optB86b-vdW predicts that rhombohedral Sr₂RhGe in #160 has a unit-cell volume (hexagonal axes) of 385.3 Å³ and a number of atoms in the cell of 12. r²SCAN predicts that monoclinic ZnB₂O₄ in #15 has a volume of the conventional unit cell of 224.3 Å³ and a number of atoms in the cell of 28. r²SCAN predicts that tetragonal Pd₂InAl in #123 has a unit-cell volume of 63.32 Å³ and a number of formula units Z of 1. PBE predicts that rhombohedral Hg₂SeTe in #160 has a volume of the conventional unit cell (hexagonal axes) of 408.1 Å³ and a number of formula units Z of 3. PBE0 gives trigonal Ba₃Bi₂TeO₉ in #165 a volume of the unit cell of 492.9 Å³, a number of formula units Z of 2 and a volume per atom of 16.43 Å³. r2SCAN+rVV10 gives orthorhombic YTeBr in #59 a cell volume of 207.9 Å³, a number of formula units Z of 2 and a volume per atom of 34.65 Å³. r²SCAN predicts that hexagonal Th₂PtAu₃ in #187 has a volume of the conventional unit cell of 135.1 Å³ and a number of formula units Z of 1. TPSSh gives tetragonal BaCaTe₂ in #123 a unit-cell volume of 155.1 Å³ and a number of formula units Z of 1. r2SCAN+rVV10 gives cubic KUS₃ in #221 a volume of the unit cell (5 atoms) of 138.2 Å³ and a volume per atom of 27.64 Å³. LDA gives trigonal Mg₂In₂S₂Se₃ in #164 a volume of the unit cell (Z = 1) of 209.0 Å³. Stillinger-Weber (force field) predicts that Cd3S2Se in Fdd2 has a unit cell volume of 2472 Å³, a number of formula units Z of 16 and a volume per atom of 25.75 Å³. PBEsol predicts that monoclinic Ta₄AsP₃ in #5 has a volume of the unit cell of 253.7 Å³ and a number of formula units Z of 2. r²SCAN gives rhombohedral Tb₂Fe₅Co₁₂ in #166 a conventional cell volume (hexagonal axes, 57 atoms) of 737.0 Å³. PBEsol gives tetragonal TaNb₂ in #139 a unit cell volume of 105.4 Å³ and a number of formula units Z of 2. PBEsol predicts that LuInSi2O7 in C2 has a conventional cell volume (Z = 2) of 270.4 Å³. r²SCAN predicts that hexagonal LaPtSn in #189 has a volume of the unit cell (9 atoms) of 215.2 Å³ and a volume per atom of 23.91 Å³. PBE gives FeSi-type RuSi in P213 a cell volume V (8 atoms) of 107.0 Å³. HSE06 gives K2CdSiS4 in C2 a unit cell volume (Z = 2) of 428.2 Å³. r²SCAN gives monoclinic Li₅TcO₆ in #12 a volume of the unit cell (Z = 2) of 202.6 Å³ and a volume per atom of 8.440 Å³. vdW-DF-cx predicts that WMoTe4 in P-6m2 has a unit cell volume (6 atoms) of 150.6 Å³. r²SCAN gives orthorhombic BaAu₃Zn₂ in #63 a cell volume V (Z = 4) of 520.3 Å³ and a volume per atom of 21.68 Å³. r2SCAN+U predicts that Cs2MgMnF6 in R3m has a unit cell volume (hexagonal axes) of 996.6 Å³, a number of atoms in the cell of 60 and a volume per atom of 16.61 Å³. PBEsol gives trigonal Pb₃ZnTaNbO₉ in #156 a volume of the unit cell of 199.1 Å³ and a number of formula units Z of 1. PET-OMat-S (machine-learned potential) predicts that trigonal NiZnSn₂ in #164 has a unit cell volume (Z = 1) of 78.88 Å³.